CaBi2NbO6 (R3) by HSE06 hybrid DFT (remark: doubtful: it includes the strain energy of another functional's geometry) => ΔHf -2.0 eV per atom
film of HfC(100) on ScB2(10-11) by r2SCAN+rVV10 => W_sep 2.21 J/m², shortest nearest-neighbor distance across the interface 1.72 Å, ΔΦ (HfC relative to ScB2) 0.34 eV
Pd2Fe3 (P4/mmm) by r2SCAN meta-GGA => plasma energy 6.19 eV, rms electron group velocity at EF 5.41 ×10⁵ m/s, ρ0λ product 9.73 ×10⁻¹⁶ Ω m², minimum unscreened plasma frequency 5.94 eV, plasma frequency along the direction where it is highest 6.32 eV, best-axis ρλ 8.12 ×10⁻¹⁶ Ω m²
AlW6Nb (P4/mmm) by MACE-MPA-0 (machine-learned potential) => arithmetic mean of the Voigt and Reuss shear moduli 100.4 GPa, Hill Young's modulus EH 270.8 GPa, C11 440.8 GPa, C12 235.2 GPa, C13 228.5 GPa, C33 426.5 GPa
AlFeSc (Imma) by r2SCAN meta-GGA => volume 16 A^3/atom
RbPrS2 (R-3m), holes by HSE06 hybrid DFT => thermoelectric power at 900 K and a carrier density of 1e+18 cm⁻³ 766 μV K⁻¹, thermoelectric power at 900 K and a carrier density of 1e+19 cm⁻³ 568 μV K⁻¹, thermoelectric power at 900 K and a carrier density of 1e+20 cm⁻³ 372 μV K⁻¹, thermoelectric power at 900 K and a carrier density of 1e+21 cm⁻³ 200 μV K⁻¹
SiGe2 (C222_1) by DFT (PBEsol) => volume 19 A^3/atom
C3H5N5O3Zn (Cc) by r2SCAN+rVV10 => average Bader volume of Zn 11.6 Å3, average Bader volume of C 4.2 Å3, average Bader volume of O 16.5 Å3, average Bader volume of N 13.5 Å3, average Bader volume of H 2.8 Å3
In4Sn3O12(01-1) on a TiO2(110) [P4_2/mnm] substrate by r2SCAN+rVV10 with HSE06 band edges => valence band lineup (In4Sn3O12 measured from TiO2) -0.27 eV, conduction band lineup (In4Sn3O12 measured from TiO2) -0.86 eV
Mg3BeSe4 (R3m) by PET-OMat-S (machine-learned potential) => bulk modulus B0 49 GPa
BiAs2S4 (P1) by r2SCAN+SOC (remark: The undoped crystal's own electrons and holes change the coefficient by 10 μV/K or more up to 10¹⁸ per cm³ at 900 K, and the second set's often at heavier doping and lower temperature too. Those values hang on the gap, and on giving electrons and holes the same relaxation time. r2SCAN usually makes a gap too narrow. HSE06 gives these bands a gap of 1.36 eV) => intrinsic carrier concentration at 600 K 1e+16 cm⁻³, intrinsic carrier concentration at 900 K 6e+17 cm⁻³
CuH2S2O8 (P2_1/c) by r2SCAN+U+rVV10 => modulus of rigidity 20 GPa, elastic modulus (E) 49 GPa
Ti11Sb5 (I422) by r2SCAN meta-GGA => calculated band-gap energy 0.0 eV
SnAs (P6_3/mmc) by DFT (PBEsol) => bulk modulus B0 70 GPa
C40 WSi2 by r2SCAN+SOC (remark: The undoped crystal's own electrons and holes change the coefficient by 10 μV/K or more up to 10¹⁹ per cm³ at 300 K, up to 10²⁰ at 600 K and up to 10²⁰ at 900 K, and the second set's often at heavier doping and lower temperature too. Those values, of which some even have their sign reversed, hang on the gap, and on giving electrons and holes the same relaxation time. HSE06 gives these bands a gap of 0.41 eV) => σ/τ (undoped, 300 K) 0.39 ×10¹⁸ per Ω m s, σ/τ (undoped, 600 K) 2.7 ×10¹⁸ per Ω m s, σ/τ (undoped, 900 K) 7.1 ×10¹⁸ per Ω m s
AuNi4La (F-43m) by r2SCAN meta-GGA => electric field gradient (EFG) Vzz at lanthanum nuclei 0.00 ×10²¹ V/m², electric field gradient (EFG) Vzz at nickel nuclei -0.82 ×10²¹ V/m², asymmetry parameter of the electric field gradient at Ni 0.00, abs(CQ) for Ni 3.23 MHz, highest nuclear quadrupole resonance frequency of nickel 1.61 MHz, electric field gradient (EFG) Vzz at gold nuclei 0.00 ×10²¹ V/m²